formula; space group; method; remark; highest Γ-point phonon frequency [cm⁻¹]
LaGdCuTiO6; #4; HSE; without LO-TO splitting; 767